- CrV2CN2 in I4/mmm, no. 139, at the lattice parameters of CrNb2CN2: PBEsol (remark: doubtful) total magnetic moment per atom 0.30 μB per atom
- Ti5Co2NiC5 in Pmma: PBEsol (remark: the magnetic order is undecided) total magnetic moment per atom 0.28 μB per atom
- Co2Ti3P6TeO24 in R3, no. 146: r2SCAN+U total magnetic moment per atom 0.11 μB per atom
- BaAuBi in P-6m2, no. 187: r2SCAN+rVV10 total magnetic moment per atom 0.00 μB per atom
- Sr6P2NSe in P21/c, no. 14: r2SCAN+rVV10 total magnetic moment per atom 0.10 μB per atom
- Zr2Ti4Co3N3 in C2/c, no. 15: r2SCAN total magnetic moment per atom 0.00 μB per atom
- CoGaAl2 in P63/mmc, no. 194: r2SCAN total magnetic moment per atom 0.00 μB per atom
- RuCo2Ni2Al5 in P4mm: HSE06 total magnetic moment per atom 0.20 μB per atom
- SnIrO4 in Cmmm: r2SCAN total magnetic moment per atom 0.00 μB per atom
- CaCuF4 in Cmc21, no. 36: r2SCAN+U total magnetic moment per atom 0.00 μB per atom
- La4CoNi in P21/m, no. 11: r2SCAN total magnetic moment per atom 0.00 μB per atom
- Y8BiSb5 in I-4: r2SCAN+rVV10 total magnetic moment per atom 0.38 μB per atom
- Ta3MoN2 in P4mm, no. 99: r2SCAN total magnetic moment per atom 0.00 μB per atom
- ZnRh2SiS6 in P21/c, no. 14: r2SCAN+rVV10 total magnetic moment per atom 0.00 μB per atom
- Ca2NiN2 in C2/m, no. 12: r2SCAN total magnetic moment per atom 0.00 μB per atom
- RbMoF4 in P21/c, no. 14: r2SCAN+U total magnetic moment per atom 0.00 μB per atom
- Y3NiPd in R3, no. 146: r2SCAN total magnetic moment per atom 0.00 μB per atom
- NaPd3Tl4Pb in P6/mmm, no. 191: r2SCAN total magnetic moment per atom 0.00 μB per atom
- AmTeO5 in P-1, no. 2: r2SCAN total magnetic moment per atom 0.00 μB per atom
- MgSe3O8 in C2/c, no. 15: HSE06 total magnetic moment per atom 0.00 μB per atom
- gaspéite (nickel carbonate): r2SCAN+U total magnetic moment per atom 0.00 μB per atom
- Ni3Pt2Au in P4/mmm, no. 123: r2SCAN total magnetic moment per atom 0.54 μB per atom
- chromium tantalate in P21/c, no. 14: r2SCAN+U total magnetic moment per atom 0.00 μB per atom
- MnAm2SbO7 in Imma, no. 74: r2SCAN+U total magnetic moment per atom 1.45 μB per atom